Simulation summary

formula & symmetry & functional & result \\
\hline
rhombohedral K$_3$AuSe$_2$ & R-3c & r2SCAN+rVV10 & maximum phonon frequency 252 1/cm; frequency of the uppermost LO branch as q → 0 252 1/cm; average phonon frequency ⟨ω⟩ 109 1/cm; Debye temperature θ$_D$ from the average phonon frequency 208 K; maximum phonon gap 37 1/cm; zero-point energy (ZPE) 20.2 meV atom⁻¹ \\
tetragonal RbCuMnSe$_2$ & I-4m2 & DFT (r2SCAN) & selenium electric field gradient (V$_{zz}$) 4.10 ×10²¹ V/m²; asymmetry parameter η of the Se EFG tensor 0.51 \\